{"compound": "YAuInGa4", "space_group": "P4/mmm, #123", "method": "SevenNet-0 (machine-learned potential)", "volume of the conventional unit cell (7 atoms) [Å³]": 144.6}
{"compound": "VTaC", "space_group": "P21/m", "method": "vdW-DF2", "volume of the conventional unit cell (6 atoms) [Å³]": 79.31}